Simulation summary

## TiRuCoGa (No. 216)
SevenNet-0 (machine-learned potential) results
lowest Γ-point phonon frequency excluding acoustic modes (imaginary reported as negative): 113.3 cm⁻¹

## glassy tin-selenium (15 at.% Sn and 85 at.% Se)
r²SCAN+rVV10 results
remark: a learned potential made the glass
harmonic heat capacity at 500 K: 0.289 J g⁻¹ K⁻¹
harmonic heat capacity at 600 K: 0.290 J g⁻¹ K⁻¹

## olivine-type Mg₂SiS₄
DFT-r2SCAN results
Si 3p orbital occupancy per atom: 2.2
S 3p orbital occupancy per atom: 5.0
S 3p-band center vs. VBM (occupied states): -2.13 eV

## Si₂CN₄(100)/CuInTe₂(110) stack
r²SCAN+rVV10 results
work of separation per unit area: 0.729 J/m2
shortest interatomic distance across the interface: 2.09 Å
potential step due to the interface dipole: 0.739 eV

## ordered SnSe₀.₂₅S₀.₇₅ (No. 6)
r²SCAN+rVV10 results
mean Bader charge on tin atoms: 0.98 e
mean Bader charge on selenium atoms: -0.88 e
mean Bader charge on sulfur atoms: -1.01 e

## C₆N₄S₂Cl₂ (No. 14)
r²SCAN+rVV10 results
density-of-states mass of conduction electrons: 3.4 m_e
conduction band effective density of states Nc at room temperature: 1.6e+20 cm^-3
energy separation between the two lowest conduction bands: 0.00 eV
hole effective mass mp*: 7.4 m_e
hole DOS effective mass: 7.2 m_e
effective density of states at the valence band edge at room temperature: 4.9e+20 cm^-3

## ZrNbCGa (No. 164)
PET-MAD-S 1.6 (machine-learned potential) results
remark: without LO-TO splitting
highest phonon wavenumber at q = 0 (without LO–TO splitting): 584 cm⁻¹

## ordered Ni₃Ga₀.₅Al₀.₅ (No. 123)
DFT-r2SCAN results
volume-normalized absorption cross section of a small nanosphere in water (400–700 nm): 17 μm²/μm³
volume-normalized absorption cross section of a small nanosphere in water (700–1350 nm): 3.0 μm²/μm³

## Ba₃Sr₂Sb₃ (No. 193)
r²SCAN+rVV10 results
modulus of rigidity (G): 20.2 GPa
modulus of elasticity: 49.7 GPa
Poisson's coefficient ν: 0.23
density ρ: 4.99 g/cm^3
hydrostatic bulk modulus: 29.4 GPa
universal anisotropy index (5G_V/GR + KV/KR − 6): 0.35

## BeSiSb₂ (No. 122), boron replacing silicon (B_Si), 1-in-8 replacement
DFT-r2SCAN results
theoretical widest DOS gap near the Fermi level EF: 0.549 eV
theoretical energy gap between occupied and unoccupied states: 0.000 eV

## Rb3SeS2 (P-62m)
r²SCAN's bands fitted to HSE06's (with spin-orbit coupling) results
E_CBM − E_VBM of the bands used (HSE06+SOC): 2.01 eV

## CdB₂O₄ (No. 66), uniaxial [100] strain of +1.6%, laterally clamped
DFT-r2SCAN results
lowest Γ-point phonon frequency excluding acoustic modes (imaginary reported as negative): 45.77 cm⁻¹
ε∞ (isotropic average): 3.262
n_avg (long-wavelength limit, mean over directions): 1.806

## 3R-CuFeO₂
r²SCAN+U results
mean free path at which the normalized cumulative κph reaches 0.5 at room temperature in r²SCAN+U BTE calculations: 73.9 nm
four-phonon contribution to the total scattering rate of heat-carrying phonons at room temperature (BTE, r2SCAN+U): 21.0 %
fraction of bulk lattice thermal conductivity retained at a grain size of 50 nm (300 K, r2SCAN+U): 43.3 %

## VH₂ (No. 139), (101) face, top layer H, then V
DFT-r2SCAN results
magnetization integrated within the sphere around each topmost V atom: 1.68 Bohr magnetons

## CaSn₄Te₅ (No. 71), evaluated at temperature T = 300 K
r²SCAN+rVV10 results
κL along a in a single 100 nm grain: 1.0 W/mK
b-axis lattice thermal conductivity of a single 100 nm grain: 1.7 W/mK
grain-interior phonon thermal conductivity parallel to c at 100 nm grain size: 0.82 W/mK

## Cs₂AcPu₂O₇ (No. 1)
DFT-r2SCAN results
total magnetic moment per atom: 0.00 μB/atom